{"formula": "Ta3FeRu4 intermetallic", "sg": "#55", "xc": "r²SCAN", "unit-cell volume (Z = 2) [Å³]": 240.5}
{"formula": "Ba3Ga3SiH", "sg": "#44", "xc": "r2SCAN+rVV10", "unit-cell volume [Å³]": 439.0, "number of formula units Z": 2}
{"formula": "ZrTl6 intermetallic", "sg": "#225", "xc": "PET-MAD-S 1.6 (machine-learned potential)", "unit-cell volume [Å³]": 775.8, "number of formula units Z": 4, "volume per atom [Å³]": 27.71}
{"formula": "Sc2YGa2N5 (scandium yttrium gallium nitride)", "sg": "#160", "xc": "PET-OMat-S (machine-learned potential)", "unit-cell volume (hexagonal axes) [Å³]": 343.4, "number of formula units Z": 3}
{"formula": "hexagonal WC", "sg": "#187", "xc": "r²SCAN", "unit-cell volume (2 atoms) [Å³]": 20.82, "volume per atom [Å³]": 10.41}
{"formula": "RbAu3PI", "sg": "P3m1", "xc": "PET-OMat-S (machine-learned potential)", "unit-cell volume [Å³]": 209.2, "number of formula units Z": 1}
{"formula": "RbKPtC2 (rubidium potassium platinum carbide)", "sg": "#156", "xc": "PBEsol", "unit-cell volume (Z = 1) [Å³]": 123.0}
{"formula": "zinc-blende SiGe", "xc": "GFN1-xTB (tight binding)", "unit-cell volume [Å³]": 185.1, "number of formula units Z": 4}